Simulation summary

B3N2P (Fmm2), at 2 GPa | r2SCAN+D3(BJ) | maximum distance from P to its first-shell neighbors: 1.850 Å | relative change in volume ΔV/V0: -5.559 %
In₄GeS₃ (I4/mmm) | DFT-r2SCAN | D_calc: 5.89 g/cm³ | formation energy with respect to competing phases: 102 meV/atom | E_coh: 3.22 eV atom⁻¹ | total DOS at the Fermi energy: 0.24 per eV per atom
Mg₃SeS₂ (Cc) | DFT-HSE06 | calculated minimum direct band gap: 4.12 eV
ordered Hf₀.₇₅Zr₀.₂₅Zn (P4/mmm) | DFT-r2SCAN | interband part of Im ε(ω) at a photon energy of 0.5 eV: 45 | interband part of Im ε(ω) at a photon energy of 0.75 eV: 38 | interband part of Im ε(ω) at a photon energy of 1 eV: 30 | interband part of Im ε(ω) at a photon energy of 1.25 eV: 24 | interband part of Im ε(ω) at a photon energy of 1.5 eV: 27 | interband part of Im ε(ω) at a photon energy of 2 eV: 27
amorphous Zr50Hf42La8 oxide | r2SCAN+rVV10 (remark: a learned potential made the glass; this method failed its lab check; its conductivities tend to be low) | vibrational thermal conductivity at 600 K in the Allen–Feldman model: 1.06 W/mK
tellurite (TeO₂), inner-shell 3d electrons of Te atoms, reference: NiTe2, in space group 164 | DFT-r2SCAN | EB measured from E_VBM: 575.06 eV | ΔBE: 2.44 eV | initial-state core-level shift: 0.55 eV | screening contribution to the core-level shift: 1.89 eV
NbMnRuSn (F4̄3m) | DFT-r2SCAN | small-sphere absorption in water over the 400–700 nm range: 9.2 μm²/μm³ | small-sphere absorption in water over the 700–1350 nm range: 4.8 μm²/μm³
Pd₃Mg (I4/mmm) | DFT-PBEsol | formation energy: -0.45 eV atom⁻¹
Hg3Se2Te (P3m1) | DFT-r2SCAN | minimum optical phonon frequency ω_min at the Γ point (imaginary modes negative): 14.15 1/cm
Y₆SbO₁₂ (R3̄) | DFT-r2SCAN | cell volume per atom: 13.6 Å^3/atom
NaCuC₂ (P4/mmm), -1% [100] uniaxial strain | r2SCAN+D4 | elastic strain energy: 0.226 meV/atom | uniaxial stress (tension positive): -0.433 GPa
ZnO(101̄0)/SnO₂(110) stack | r2SCAN+rVV10 with HSE06 band edges | barrier height for holes going from ZnO to SnO₂: 0.75 eV | barrier height for electrons going from SnO₂ to ZnO: 0.42 eV [experiment: the interface of ZnO with SnO2: valence band offset = 0 eV (in size)]
Ca₃NbO₆ (P2₁/c) | DFT-r2SCAN | formation energy: -2.97 eV atom⁻¹
C₃H₄N₄ (P2₁/c) | r2SCAN+rVV10 | mean C Bader volume: 8.1 Å^3 | mean H Bader volume: 4.2 Å^3 | mean N Bader volume: 14.8 Å^3
CaYAuTe₃(100) slab (P2₁/m), terminated by Te over Au | r2SCAN+rVV10 | surface formation energy: 0.56 J m-2
SrMo2O4(AsO4)2 (P21/c) | r2SCAN shifted to the HSE06 gap | refractive index in the long-wavelength limit: 1.95 | high-frequency dielectric constant ε∞: 3.78 | refractive index at a wavelength of 589 nm: 1.99 | double refraction at long wavelengths: 0.124 | Δn at 589 nm: 0.131 | Abbe number Vd: 26